cubic ordered In0.25Al0.75As (space group P-43m, no. 215), substitutional vanadium on the indium site; HSE06; FWHM at 300 K of the luminescence from hole capture by a centre of charge -1 0.24 eV